Nb4N5 on AlN(10-10) by DFT (r2SCAN) → interfacial energy per unit area (γ_int) 1.81 J m-2
TiZn3 on ZnO (10-10) by DFT (r2SCAN) → interfacial energy per unit area (γ_int) -0.11 J m-2
RhPb on SiGe(110) by DFT (r2SCAN) → interfacial energy per unit area (γ_int) -0.30 J m-2
Er on BAs(001) by DFT (r2SCAN) → interfacial energy per unit area (γ_int) -1.57 J m-2
Ti2Pd on 4H-SiC(000-1) by DFT (r2SCAN) → interfacial energy per unit area (γ_int) 1.25 J m-2
Be on AlGaN2(10-10) by DFT (r2SCAN) → interfacial energy per unit area (γ_int) -0.45 J m-2
VPd3 on 4H-SiC (000-1) by DFT (r2SCAN) → interfacial energy per unit area (γ_int) 0.91 J m-2
YB2 on AlGaN2 (10-10) by DFT (r2SCAN) → interfacial energy per unit area (γ_int) 1.08 J m-2